First-principles data

V4O7 (space group P-1), transition: Curie
functional: HSE06 fit to orders
θCW (HSE06, fit to magnetic configurations): 34 K
experiment: Curie-Weiss temperature -20 K (fit above the metal-insulator transition)

CrAl4Cu8GeO14 (space group Cm), transition: Néel
functional: HSE06 fit to orders
θCW (HSE06, fit to magnetic configurations): -152 K